With r²SCAN, we obtain for Sc₃Te₂ [#62] a Sc 3d PDOS at E_F (states/eV/Sc atom) of 0.60, a Te 5s PDOS at E_F (states/eV/Te atom) of 0.006 and a Te 5p PDOS at E_F (states/eV/Te atom) of 0.036. Calculations on CuDy₃GeS₇ [#173] with r²SCAN yield a V/N of 20.3 Å³/atom. Calculations on NaP₂S₆Sc [#43] (at 600 kelvin) with r²SCAN yield an a-axis lattice thermal conductivity of 0.46 W/m-K, a κ_L along b of 0.73 W/m-K and a lattice thermal conductivity κ_l in the c direction of 0.98 W/m-K. With r2SCAN+rVV10, we obtain for the La₃OSn (2 1 1) surface [#221] a surface formation energy of 1.14 J m-2. With r²SCAN, we obtain for Ca₃Si₂ [#127] a magnetic polarization J of 0.047 T and a spin polarization ratio at the Fermi level of 58 %. With r²SCAN, we obtain for the NSi₃Zr₅ (101̄0) surface [#193] (terminated by Si over Zr) a tensile surface stress τ averaged over in-plane directions of 3.0 N/m. With HSE06 + SOC, we obtain for holes in Rb2Au3Tl [Pmma] a Seebeck coefficient (1e+18 cm⁻³ doping, 600 K) of -7 μV K⁻¹, a Seebeck coefficient (1e+19 cm⁻³ doping, 600 K) of -7 μV K⁻¹, a Seebeck coefficient (1e+20 cm⁻³ doping, 600 K) of -4 μV K⁻¹ and a Seebeck coefficient (1e+21 cm⁻³ doping, 600 K) of 7 μV K⁻¹. Calculations on the ABW-type CsFeO₄Si (1 0 0) surface with r2SCAN+U yield a VBM depth below vacuum of 5.22 eV. With r2SCAN+rVV10, we obtain for CuTe (001)/tetragonal GeO₂ (100) a shortest nearest-neighbour distance across the interface of 3.32 Å and an interface dipole Δ of -1.17 eV. With r2SCAN+rVV10 with HSE06 band edges, we obtain for Pnma PtSi(100) on Pmn21 Cu2ZnSiS4(010) (remark: this method failed a lab check: a barrier's change between two metals on one substrate) a Schottky barrier Φ_n of 1.84 eV and a Schottky barrier Φ_p of 0.86 eV. Calculations on C₇H₁₃Cl₂N₃OPt [#2] with r2SCAN+rVV10 yield an energy above the hull (EAH) of 158 meV atom⁻¹, a cohesive energy of 4.42 eV/atom, a volumetric mass density of 2.57 g/cm^3 and an E_form (SOC) of -0.329 eV/atom. With r²SCAN, we obtain for Ni₂RhSc₆ [#71] a R(450 nm) of 49 %, a R(550 nm) of 56 %, a R(633 nm) of 57 % and a R(650 nm) of 56 %. With r²SCAN, we obtain for CrB-type CaSi [#63] a R(450 nm) of 43 %, a R(550 nm) of 41 %, a R(633 nm) of 34 % and a R(650 nm) of 32 %. With r²SCAN, we obtain for Cu₆Sb₄Sr [#174] a N(E_F) including spin-orbit coupling of 0.38 per eV per atom. With r2SCAN+rVV10, we obtain for Cl₄CsLiZn [#11] an average Bader charge of Cs of 0.88 e, an average Bader charge of Li of 0.91 e, an average Bader charge of Zn of 1.15 e and an average Bader charge of Cl of -0.74 e. With r2SCAN+rVV10, we obtain for Pnma TiSi(210) on Ia-3 AgSbF6(100) (remark: this method failed a lab check: work of separation) a W_sep of 1.03 J m-2.